{"formula": "Ba₂Ni(PO₄)₂", "sg": "#14", "xc": "r²SCAN+U", "mass density [g cm⁻³]": 4.59}
{"formula": "Rb2CaMgAs2", "sg": "P-4m2", "xc": "r²SCAN", "mass density [g cm⁻³]": 3.358, "mean NN distance [angstrom]": 3.112, "unit-cell parameter a [angstrom]": 4.862, "c [angstrom]": 8.059, "average Rb-site bond length (14 nearest neighbors) [angstrom]": 3.893}